Computed values

DFT-r2SCAN predicts that Nb6NiPd in I4/mmm has a number of electrons in occupied 4d states per Nb atom of 4.2, a centroid of the occupied Nb 4d PDOS (EF = 0) of -2.07 eV, a number of electrons in occupied 3d states per Ni atom of 8.8, a centroid of the occupied Ni 3d PDOS (EF = 0) of -2.01 eV, a number of electrons in occupied 4d states per Pd atom of 9.1 and a centroid of the occupied Pd 4d PDOS (EF = 0) of -4.04 eV.
DFT-r2SCAN gives tetragonal Ca2Pd4AgAs3 in P-4m2 a number of electrons in occupied 4p states per As atom of 3.9 and a centroid of the occupied As 4p PDOS (EF = 0) of -3.68 eV.
r²SCAN+rVV10 predicts that tetragonal YGaSnBr6 in P42nm has a number of electrons in occupied 4d states per Y atom of 1.7, a number of electrons in occupied 4s states per Ga atom of 1.9, an occupied Ga 4s band center relative to the valence band maximum of -3.17 eV, a number of electrons in occupied 4p states per Ga atom of 0.9, a number of electrons in occupied 5s states per Sn atom of 1.9 and an occupied Sn 5s band center relative to the valence band maximum of -5.46 eV.
DFT-r2SCAN gives orthorhombic NaEuTiNbO6F in Imma a number of electrons in occupied 5d states per Eu atom of 1.0, an occupied Eu 5d band center relative to the valence band maximum of -3.54 eV, a number of electrons in occupied 4f states per Eu atom of 6.3, an occupied Eu 4f band center relative to the valence band maximum of -0.99 eV, a number of electrons in occupied 3d states per Ti atom of 1.9 and an occupied Ti 3d band center relative to the valence band maximum of -3.25 eV.
r²SCAN+rVV10 gives triclinic C10H18CuN6S2 in P-1 a number of electrons in occupied 3d states per Cu atom of 9.4, an occupied Cu 3d band center relative to the valence band maximum of -3.03 eV, a number of electrons in occupied 2p states per C atom of 2.8, an occupied C 2p band center relative to the valence band maximum of -6.36 eV, a number of electrons in occupied 2p states per N atom of 3.2 and an occupied N 2p band center relative to the valence band maximum of -5.45 eV.
DFT-r2SCAN gives Y2Pt3AgGe4 in P-4m2 a number of electrons in occupied 4s states per Ge atom of 1.4, a centroid of the occupied Ge 4s PDOS (EF = 0) of -9.40 eV, a number of electrons in occupied 4p states per Ge atom of 3.0 and a centroid of the occupied Ge 4p PDOS (EF = 0) of -3.92 eV.
r²SCAN+U gives LaFeIrO6 in P312 a number of electrons in occupied 5d states per Ir atom of 6.0, an occupied Ir 5d band center relative to the valence band maximum of -4.84 eV, a number of electrons in occupied 2p states per O atom of 4.9 and an occupied O 2p band center relative to the valence band maximum of -2.91 eV.
DFT-r2SCAN gives rhombohedral Hf2FeAl3 in R-3m a number of electrons in occupied 5d states per Hf atom of 3.1, a centroid of the occupied Hf 5d PDOS (EF = 0) of -1.85 eV, a number of electrons in occupied 3d states per Fe atom of 6.7, a centroid of the occupied Fe 3d PDOS (EF = 0) of -2.43 eV, a number of electrons in occupied 3p states per Al atom of 2.4 and a centroid of the occupied Al 3p PDOS (EF = 0) of -3.44 eV.